We ran r2SCAN on the neutral point defect V$_{\mathrm{Y}}$ in YPtGe$_{2}$ (Immm, no. 71) (4i site at (0, 0, 0.2), Y-rich conditions) and found that its energy of formation with atoms fixed at their unrelaxed positions is 3.65 eV and its total magnetic moment change ΔM is 0.0 μB. We ran HSEsol on ordered Mg$_{0.75}$Zn$_{0.25}$S (P-43m, no. 215) and found that its enthalpy of formation is -1.4 eV per atom. We ran r²SCAN+rVV10 on a-Si$_{0.49}$B$_{0.37}$Al$_{0.14}$O$_{0.73}$N$_{0.68}$ (remark: a learned potential made the glass) and found that its Born effective charge averaged over Al atoms is 2.77 e, its Born effective charge averaged over B atoms is 2.09 e, its Born effective charge averaged over N atoms is -2.11 e, its Born effective charge averaged over O atoms is -1.81 e and its Born effective charge averaged over Si atoms is 3.24 e. We ran HSE06 on Rb$_{5}$SbO$_{4}$Cl$_{2}$ (Amm2, no. 38) and found that its calculated bandgap is 4.6 eV. We ran PBEsol on the neutral point defect V$_{\mathrm{Co}}$ in CoPtPdNi (I-4m2, no. 119) (simulation box of 32 atoms) and found that its mean outward relaxation of the nearest neighbours around the defect is -0.009 Å and its maximum host-atom displacement Δr$_{max}$ is 0.060 Å. We ran r2SCAN on Nb$_{4}$VW$_{3}$ (Pmmm, no. 47) and found that its net magnetization is 0.0 μ_B/atom. We ran the study of a defect (r²SCAN, along one configuration coordinate) on the point defect Co$_{\mathrm{Si}}$ in pyrochlore scandium disilicate and found that its defect luminescence FWHM at 300 K is 0.61 eV and its defect Huang-Rhys factor S is 9.1. When Li$_{2}$PdH$_{6}$ (Fm-3m, no. 225) is calculated with PET-OMAD-S (machine-learned potential), the bulk modulus B$_{0}$ is 27 GPa. When CaCuF$_{4}$ (Pnc2, no. 30) is calculated with r²SCAN+U, the enthalpy of formation is -3.0 eV per atom. When La$_{2}$YAu (Imm2, no. 44) is calculated with r2SCAN, the average volume of lanthanum atoms by Bader partitioning is 31.4 Å3, the average volume of yttrium atoms by Bader partitioning is 25.3 Å3 and the average volume of gold atoms by Bader partitioning is 36.7 Å3. We ran r²SCAN + SOC on Co2NiPdN (P4/mmm) and found that its local orbital moment on Ni for spin quantisation along the c axis is 0.048 μB, its local orbital moment on N for spin quantisation along the c axis is 0.004 μB, its orbital moment μ$_{L}$ of Co for spins parallel to the a axis is 0.065 μB and its orbital moment μ$_{L}$ of Ni for spins parallel to the a axis is 0.026 μB. When ordered In$_{0.25}$Ga$_{0.25}$Al$_{0.5}$N (I-4, no. 82) ((001) biaxial strain, ε$_{∥}$ = +3%, ε$_{⊥}$ = 0) is calculated with CHGNet 0.3.0 (machine-learned potential), the frequency of the lowest Γ-point optical mode (negative values denote imaginary frequencies) is 150.5 cm-1.